With rev-vdW-DF2, we obtain for ZrSnS4 in C2/m a unit cell volume (12 atoms) of 275.2 Å³ and a volume per atom of 22.94 Å³.
With r2SCAN+rVV10, we obtain for Zn(OH)2·3H2O in #1 a unit-cell volume of 100.5 Å³ and a number of formula units Z of 1.
With r2SCAN+D4, we obtain for spinel CdCr2Se4 in #227 a conventional cell volume of 1247 Å³ and a number of atoms in the cell of 56.
With PET-OMAD-S (machine-learned potential), we obtain for intermetallic Mg2Y2AgAu3 in #107 a cell volume (Z = 2) of 320.0 Å³.